Calculated properties

Calculations on AlWCN (P3m1) with MS2 yield a D(E) averaged from about 0.2 eV below to about 0.2 eV above E$_F$ of 0.239 states/eV per atom and a mean magnitude of the group velocity on the Fermi surface of 4.004 10⁵ m/s. With SCAN, we obtain for tetragonal TiIrCo$_2$ (#123) a D(E) averaged from about 0.2 eV below to about 0.2 eV above E$_F$ of 0.854 states/eV per atom and a mean magnitude of the group velocity on the Fermi surface of 3.424 10⁵ m/s.